Computed values

GaPdSrBa in R3m; r²SCAN+rVV10; net moment μ_net of the free-standing layer: 0.45 μB per formula unit; monolayer thickness between outermost atomic centers: 3.99 Å; single-layer strain on separation from the parent crystal: 1.0 %; d_interlayer (bulk): 8.23 Å; nearest atom-pair distance across the interlayer gap: 4.82 Å
RhS2Br12 in R-3m; r²SCAN+rVV10; net moment μ_net of the free-standing layer: 1 μB per formula unit; monolayer thickness between outermost atomic centers: 2.92 Å; single-layer strain on separation from the parent crystal: -1.3 %; d_interlayer (bulk): 4.76 Å; nearest atom-pair distance across the interlayer gap: 3.11 Å